Calculated properties

Q: What does PET-OMAD-S (machine-learned potential) give for Mg₂BaP₂ (Fddd, No. 70)?
A: The lowest zone-center optical phonon frequency (negative if imaginary) is 49.88 1/cm, the mean linear expansion coefficient α at room temperature is 13.82 ×10⁻⁶ K⁻¹, the mode-averaged Grüneisen parameter at room temperature is 1.368, the Cp(300 K) is 115.55 J/(mol K) and the S(298.15 K) is 157.55 J/(mol K).

Q: What does PET-OMAD-S (machine-learned potential) give for ordered Ga₀.₅Al₀.₅Sb (P2₁/m, No. 11)?
A: The lowest zone-center optical phonon frequency (negative if imaginary) is 28.54 1/cm, the mean linear expansion coefficient α at room temperature is 4.566 ×10⁻⁶ K⁻¹, the mode-averaged Grüneisen parameter at room temperature is 0.483, the Cp(300 K) is 46.86 J/(mol K) and the S(298.15 K) is 73.58 J/(mol K).

Task: estimate the r2SCAN meta-GGA result for PbFCl-type LaSeF (P4/nmm).
Answer: lowest zone-center optical phonon frequency (negative if imaginary) 82.98 1/cm, mean linear expansion coefficient α at room temperature 14.56 ×10⁻⁶ K⁻¹, in-plane (⊥ c) coefficient of linear thermal expansion at room temperature 15.27 ×10⁻⁶ K⁻¹, CTE ∥ c at room temperature 13.15 ×10⁻⁶ K⁻¹, mode-averaged Grüneisen parameter at room temperature 2.034 and Cp(300 K) 72.45 J/(mol K)

Task: estimate the DFT (PBEsol) result for NiHfSi (Pnma, No. 62).
Answer: lowest zone-center optical phonon frequency (negative if imaginary) 109.3 1/cm, mean linear expansion coefficient α at room temperature 7.933 ×10⁻⁶ K⁻¹, mode-averaged Grüneisen parameter at room temperature 1.690, Cp(300 K) 68.34 J/(mol K) and S(298.15 K) 82.89 J/(mol K)

In the lab, Ag2Se (P212121) shows a linear thermal expansion coefficient of 35.4 10⁻⁶/K (α, orthorhombic, 298 K), a heat capacity of 81.8 J/(mol K) (298 K) and a standard entropy of 150.3 J/(mol K) (298 K).
Task: estimate the r2SCAN meta-GGA result for Ag2Se (P212121).
Answer: lowest zone-center optical phonon frequency (negative if imaginary) 28.55 1/cm, mean linear expansion coefficient α at room temperature 17.69 ×10⁻⁶ K⁻¹, mode-averaged Grüneisen parameter at room temperature 1.678, Cp(300 K) 75.30 J/(mol K) and S(298.15 K) 148.47 J/(mol K)

Task: estimate the DFT (PBEsol) result for SrC2-II (C2/c).
Answer: lowest zone-center optical phonon frequency (negative if imaginary) 54.41 1/cm, mean linear expansion coefficient α at room temperature 12.90 ×10⁻⁶ K⁻¹, mode-averaged Grüneisen parameter at room temperature 0.968, Cp(300 K) 62.34 J/(mol K) and S(298.15 K) 83.40 J/(mol K)

Task: estimate the DFT (PBEsol) result for CuPt₂W (P4/mmm, No. 123).
Answer: lowest zone-center optical phonon frequency (negative if imaginary) 101.2 1/cm, mean linear expansion coefficient α at room temperature 8.162 ×10⁻⁶ K⁻¹, mode-averaged Grüneisen parameter at room temperature 2.220, Cp(300 K) 98.52 J/(mol K) and S(298.15 K) 144.04 J/(mol K)

Q: What does r2SCAN meta-GGA give for W3Ir (Pm-3n)?
A: The lowest zone-center optical phonon frequency (negative if imaginary) is 85.02 1/cm, the mean linear expansion coefficient α at room temperature is 6.617 ×10⁻⁶ K⁻¹, the mode-averaged Grüneisen parameter at room temperature is 2.535, the Cp(300 K) is 100.12 J/(mol K) and the S(298.15 K) is 158.04 J/(mol K).

Q: What does DFT (PBEsol) give for W₂TaTi (F4̄3m, No. 216)?
A: The lowest zone-center optical phonon frequency (negative if imaginary) is 148.4 1/cm, the mean linear expansion coefficient α at room temperature is 6.055 ×10⁻⁶ K⁻¹, the mode-averaged Grüneisen parameter at room temperature is 1.709, the Cp(300 K) is 98.28 J/(mol K) and the S(298.15 K) is 137.20 J/(mol K).

Task: estimate the r2SCAN meta-GGA result for CaZrP2 (R-3m).
Answer: lowest zone-center optical phonon frequency (negative if imaginary) 142.1 1/cm, mean linear expansion coefficient α at room temperature 9.999 ×10⁻⁶ K⁻¹, in-plane (⊥ c) coefficient of linear thermal expansion at room temperature 10.03 ×10⁻⁶ K⁻¹, CTE ∥ c at room temperature 9.945 ×10⁻⁶ K⁻¹, mode-averaged Grüneisen parameter at room temperature 1.462 and Cp(300 K) 91.80 J/(mol K)

Q: What does DFT (PBEsol) give for Al₂LaSi₂ (P3̄m1, No. 164)?
A: The lowest zone-center optical phonon frequency (negative if imaginary) is 133.3 1/cm, the mean linear expansion coefficient α at room temperature is 9.314 ×10⁻⁶ K⁻¹, the mode-averaged Grüneisen parameter at room temperature is 1.246, the Cp(300 K) is 113.60 J/(mol K) and the S(298.15 K) is 138.10 J/(mol K).

Task: estimate the r2SCAN meta-GGA result for In4C2SSe (I-4).
Answer: lowest zone-center optical phonon frequency (negative if imaginary) 67.84 1/cm, mean linear expansion coefficient α at room temperature 5.676 ×10⁻⁶ K⁻¹, mode-averaged Grüneisen parameter at room temperature 0.860, Cp(300 K) 171.20 J/(mol K) and S(298.15 K) 238.56 J/(mol K)

Task: estimate the r2SCAN meta-GGA result for In2SbBi (P-4m2).
Answer: lowest zone-center optical phonon frequency (negative if imaginary) 32.35 1/cm, mean linear expansion coefficient α at room temperature 5.671 ×10⁻⁶ K⁻¹, mode-averaged Grüneisen parameter at room temperature 0.616, Cp(300 K) 97.52 J/(mol K) and S(298.15 K) 187.84 J/(mol K)

Task: estimate the PET-OMAD-S (machine-learned potential) result for AlHfC₂ (P4/mmm, No. 123).
Answer: lowest zone-center optical phonon frequency (negative if imaginary) 174.1 1/cm, mean linear expansion coefficient α at room temperature 9.611 ×10⁻⁶ K⁻¹, in-plane (⊥ c) coefficient of linear thermal expansion at room temperature 7.596 ×10⁻⁶ K⁻¹, CTE ∥ c at room temperature 13.64 ×10⁻⁶ K⁻¹, mode-averaged Grüneisen parameter at room temperature 2.136 and Cp(300 K) 79.04 J/(mol K)

Q: What does DFT (PBEsol) give for ordered Sn₀.₂Si₀.₈ (C2/m, No. 12)?
A: The lowest zone-center optical phonon frequency (negative if imaginary) is 60.89 1/cm, the mean linear expansion coefficient α at room temperature is 2.455 ×10⁻⁶ K⁻¹, the mode-averaged Grüneisen parameter at room temperature is 0.376, the Cp(300 K) is 21.02 J/(mol K) and the S(298.15 K) is 24.68 J/(mol K).

Task: estimate the r2SCAN meta-GGA result for GaB₄P₄Sb (I4̄, No. 82).
Answer: lowest zone-center optical phonon frequency (negative if imaginary) 172.9 1/cm, mean linear expansion coefficient α at room temperature 3.850 ×10⁻⁶ K⁻¹, mode-averaged Grüneisen parameter at room temperature 0.779, Cp(300 K) 172.0 J/(mol K) and S(298.15 K) 147.5 J/(mol K)

Q: What does r2SCAN meta-GGA give for pseudocubic Si3P4 (P-43m)?
A: The lowest zone-center optical phonon frequency (negative if imaginary) is 163.6 1/cm, the mean linear expansion coefficient α at room temperature is 4.247 ×10⁻⁶ K⁻¹, the mode-averaged Grüneisen parameter at room temperature is 0.563, the Cp(300 K) is 142.10 J/(mol K) and the S(298.15 K) is 139.72 J/(mol K).

Task: estimate the r2SCAN meta-GGA result for SrCd₂O₃ (P3̄m1, No. 164).
Answer: lowest zone-center optical phonon frequency (negative if imaginary) 89.90 1/cm, mean linear expansion coefficient α at room temperature 12.41 ×10⁻⁶ K⁻¹, in-plane (⊥ c) coefficient of linear thermal expansion at room temperature 11.40 ×10⁻⁶ K⁻¹, CTE ∥ c at room temperature 14.44 ×10⁻⁶ K⁻¹, mode-averaged Grüneisen parameter at room temperature 1.827 and Cp(300 K) 135.42 J/(mol K)

Task: estimate the PET-OMAD-S (machine-learned potential) result for InPdTi₆ (Pm3̄, No. 200).
Answer: lowest zone-center optical phonon frequency (negative if imaginary) 119.2 1/cm, mean linear expansion coefficient α at room temperature 11.47 ×10⁻⁶ K⁻¹, mode-averaged Grüneisen parameter at room temperature 1.753, Cp(300 K) 191.68 J/(mol K) and S(298.15 K) 258.08 J/(mol K)

Task: estimate the DFT (PBEsol) result for PtIrW₂ (P4/mmm, No. 123).
Answer: lowest zone-center optical phonon frequency (negative if imaginary) 95.44 1/cm, mean linear expansion coefficient α at room temperature 6.167 ×10⁻⁶ K⁻¹, in-plane (⊥ c) coefficient of linear thermal expansion at room temperature 6.422 ×10⁻⁶ K⁻¹, CTE ∥ c at room temperature 5.657 ×10⁻⁶ K⁻¹, mode-averaged Grüneisen parameter at room temperature 2.385 and Cp(300 K) 98.48 J/(mol K)

Q: What does DFT-LDA give for MgYPt2 (Fm-3m)?
A: The lowest zone-center optical phonon frequency (negative if imaginary) is 74.13 1/cm, the mean linear expansion coefficient α at room temperature is 13.38 ×10⁻⁶ K⁻¹, the mode-averaged Grüneisen parameter at room temperature is 2.347, the Cp(300 K) is 99.44 J/(mol K) and the S(298.15 K) is 169.52 J/(mol K).

Q: What does DFT (PBEsol) give for ordered MgS₀.₅Te₀.₅ (R3m, No. 160)?
A: The lowest zone-center optical phonon frequency (negative if imaginary) is 57.29 1/cm, the mean linear expansion coefficient α at room temperature is 5.919 ×10⁻⁶ K⁻¹, the mode-averaged Grüneisen parameter at room temperature is 0.567, the Cp(300 K) is 45.86 J/(mol K) and the S(298.15 K) is 64.60 J/(mol K).

In experiments on MgS (Fm-3m), the heat capacity is 45.6 J/(mol K) (298 K) and the standard entropy is 50.33 J/(mol K) (298.15 K). In experiments on MgS (cubic, Fm-3m), the linear thermal expansion coefficient is 14.6 10⁻⁶/K.
Task: estimate the PET-OMAD-S (machine-learned potential) result for MgS (Pmmn, No. 59).
Answer: lowest zone-center optical phonon frequency (negative if imaginary) 57.12 1/cm, mean linear expansion coefficient α at room temperature 3.975 ×10⁻⁶ K⁻¹, mode-averaged Grüneisen parameter at room temperature 0.304, Cp(300 K) 44.08 J/(mol K) and S(298.15 K) 54.24 J/(mol K)

Task: estimate the DFT (PBEsol) result for Sc2InN3 (P-3m1).
Answer: lowest zone-center optical phonon frequency (negative if imaginary) 119.5 1/cm, mean linear expansion coefficient α at room temperature 8.787 ×10⁻⁶ K⁻¹, in-plane (⊥ c) coefficient of linear thermal expansion at room temperature 8.506 ×10⁻⁶ K⁻¹, CTE ∥ c at room temperature 9.349 ×10⁻⁶ K⁻¹, mode-averaged Grüneisen parameter at room temperature 1.891 and Cp(300 K) 120.36 J/(mol K)